BaCu2SnSe4 in Ama2 | DFT-r2SCAN | optical dielectric constant calculated with r2SCAN: 8.67